Computed values

With r²SCAN+rVV10, we obtain for PaHBr6 [P-1] a field gradient Vzz (Pa) of 26.0 ×10²¹ V/m², a field gradient's asymmetry (Pa) of 0.12, a field gradient Vzz (H) of 0.47 ×10²¹ V/m², a field gradient's asymmetry (H) of 0.20, a quadrupole coupling size (H) of 0.033 MHz and a highest NQR line (H) of 0.026 MHz.
Calculations on BaPt2GeBi [P21/m] with DFT-r2SCAN yield a field gradient Vzz (Ba) of 3.47 ×10²¹ V/m², a field gradient's asymmetry (Ba) of 0.57, a quadrupole coupling size (Ba) of 19.8 MHz, a highest NQR line (Ba) of 10.4 MHz, a field gradient Vzz (Ge) of 6.92 ×10²¹ V/m² and a field gradient's asymmetry (Ge) of 0.96.
Calculations on Zr$_{4}$Ir$_{2}$N [Fd$\bar{3}$m, cubic] with DFT-r2SCAN yield a field gradient Vzz (N) of 0.60 ×10²¹ V/m², a field gradient's asymmetry (N) of 0.00, a quadrupole coupling size (N) of 0.296 MHz and a highest NQR line (N) of 0.222 MHz.
With r²SCAN+rVV10, we obtain for ordered LaI$_{0.5}$Br$_{2.5}$ [Pm, monoclinic] a field gradient Vzz (I) of -9.36 ×10²¹ V/m², a field gradient's asymmetry (I) of 0.95, a quadrupole coupling size (I) of 156 MHz and a highest NQR line (I) of 41.5 MHz.
Calculations on FeIr$_{3}$Zn$_{2}$ [Cmmm, orthorhombic] with DFT-r2SCAN yield a field gradient Vzz (Fe) of 0.10 ×10²¹ V/m².
Calculations on EuGdAgTe3 [P21/m] with r²SCAN+rVV10 yield a field gradient Vzz (Gd) of -3.17 ×10²¹ V/m², a field gradient's asymmetry (Gd) of 0.47, a quadrupole coupling size (Gd) of 97.2 MHz and a highest NQR line (Gd) of 50.4 MHz.
Calculations on C$_{20}$H$_{24}$Cl$_{6}$Sn$_{2}$ [P$\bar{1}$, triclinic] with r²SCAN+rVV10 yield a field gradient Vzz (Sn) of -24.0 ×10²¹ V/m² and a field gradient's asymmetry (Sn) of 0.18.
Calculations on CaLa2HfO6 [R3] with DFT-r2SCAN yield a field gradient Vzz (Ca) of 1.75 ×10²¹ V/m², a field gradient's asymmetry (Ca) of 0.00, a quadrupole coupling size (Ca) of 1.72 MHz, a highest NQR line (Ca) of 0.369 MHz, a field gradient Vzz (Hf) of 7.41 ×10²¹ V/m² and a field gradient's asymmetry (Hf) of 0.00.
With DFT-r2SCAN, we obtain for La3Y3MgS8 [R-3m] a field gradient Vzz (La) of -4.75 ×10²¹ V/m², a field gradient's asymmetry (La) of 0.22, a quadrupole coupling size (La) of 23.7 MHz, a highest NQR line (La) of 5.04 MHz, a field gradient Vzz (Y) of -1.37 ×10²¹ V/m² and a field gradient's asymmetry (Y) of 0.74.
Calculations on FeCuSn4 [I4/mcm] with DFT-r2SCAN yield a field gradient Vzz (Sn) of 7.65 ×10²¹ V/m² and a field gradient's asymmetry (Sn) of 0.94.
With DFT-r2SCAN, we obtain for CoRh4Pt5 [Pmmm] a field gradient Vzz (Co) of -4.60 ×10²¹ V/m², a quadrupole coupling size (Co) of 46.7 MHz and a highest NQR line (Co) of 10.0 MHz.
With r²SCAN+U, we obtain for ZnGaCrO$_{4}$ [Imma, orthorhombic] a field gradient Vzz (Zn) of -0.31 ×10²¹ V/m², a field gradient's asymmetry (Zn) of 0.71, a quadrupole coupling size (Zn) of 0.924 MHz, a highest NQR line (Zn) of 0.256 MHz, a field gradient Vzz (Ga) of -1.86 ×10²¹ V/m² and a field gradient's asymmetry (Ga) of 0.16.
With DFT-r2SCAN, we obtain for Sc$_{3}$Hf$_{2}$ZrN$_{6}$ [C2/m, monoclinic] a field gradient Vzz (Hf) of -0.54 ×10²¹ V/m², a field gradient's asymmetry (Hf) of 0.64, a quadrupole coupling size (Hf) of 44.2 MHz, a highest NQR line (Hf) of 9.06 MHz, a field gradient Vzz (Zr) of 0.37 ×10²¹ V/m² and a field gradient's asymmetry (Zr) of 0.13.
With DFT-r2SCAN, we obtain for Ba$_{2}$Mn$_{2}$As$_{2}$O [C2/m, monoclinic] a field gradient Vzz (Ba) of 4.17 ×10²¹ V/m², a field gradient's asymmetry (Ba) of 0.18, a quadrupole coupling size (Ba) of 23.8 MHz, a highest NQR line (Ba) of 12.0 MHz, a field gradient Vzz (Mn) of -1.70 ×10²¹ V/m² and a field gradient's asymmetry (Mn) of 0.82.
Calculations on Ba$_{2}$BeSb$_{2}$ [Ibam, orthorhombic] with r²SCAN+rVV10 yield a field gradient Vzz (Ba) of -4.16 ×10²¹ V/m², a field gradient's asymmetry (Ba) of 0.83, a quadrupole coupling size (Ba) of 23.7 MHz, a highest NQR line (Ba) of 13.2 MHz, a field gradient Vzz (Be) of 0.045 ×10²¹ V/m² and a field gradient's asymmetry (Be) of 0.05.
Calculations on ordered W$_{0.5}$Mo$_{0.5}$F$_{3}$ [R$\bar{3}$, rhombohedral] with r²SCAN+U yield a field gradient Vzz (F) of 11.7 ×10²¹ V/m² and a field gradient's asymmetry (F) of 0.28.